DFT results

Calculations on HfCd2O4 (C2/m, #12) with r2SCAN yield a cell volume (14 atoms) of 189.4 Å³ and a volume per atom of 13.53 Å³.
With LDA, we obtain for GeSe (P63mc) a cell volume (Z = 2) of 106.2 Å³.
With rSCAN, we obtain for TaAlO4 (P-4m2, #115) a cell volume of 58.83 Å³ and a number of formula units Z of 1.
With MACE-MPA-0 (machine-learned potential), we obtain for Li5AgO2S (P4/mmm) a unit cell volume (9 atoms) of 125.4 Å³.